TaW2Mo (space group Imm2, no. 44) / MACE-MPA-0 (machine-learned potential) / cell volume V 131.2 Å³ / number of atoms in the cell 8
Pt2Ga (space group P6_3/mmc, no. 194) / PET-OMat-S (machine-learned potential) / unit cell volume (6 atoms) 92.34 Å³ / volume per atom 15.39 Å³
Li4Be2P2S (space group P-3m1, no. 164) / HSE06+D3 / unit cell volume (Z = 1) 115.8 Å³
Ta3Ti2W (space group Cmmm) / DFT-PBEsol / unit cell volume (12 atoms) 202.4 Å³ / volume per atom 16.87 Å³
Cs2PtAs2 (space group Cmcm) / DFT-HSE06 / cell volume 698.0 Å³ / number of atoms in the cell 20 / volume per atom 34.90 Å³
RbAg2I3 (space group Cmcm, no. 63) / DFT-PBEsol / volume of the conventional unit cell 890.9 Å³ / number of formula units Z 4
NH4Cl (space group P-43m) / r²SCAN+D4 / conventional cell volume (6 atoms) 55.32 Å³
Ca3Zr3Sn2C2 (space group P-4m2, no. 115) / RPBE / unit-cell volume 218.6 Å³ / number of formula units Z 1 / volume per atom 21.86 Å³
Cu17In2 (space group R-3m, no. 166) / DFT-r2SCAN / unit-cell volume (hexagonal axes, 57 atoms) 737.6 Å³ / volume per atom 12.94 Å³
AgInGeS4 (space group I-4, no. 82) / DFT-HSE06 / unit cell volume (Z = 2) 351.3 Å³
Mn2AuAl (space group P4/mmm, no. 123) / MACE-MPA-0 (machine-learned potential) / unit-cell volume (4 atoms) 59.36 Å³ / volume per atom 14.84 Å³
C7H3F2Bi (space group P21/m) / rVV10 / unit-cell volume (26 atoms) 347.4 Å³ / volume per atom 13.36 Å³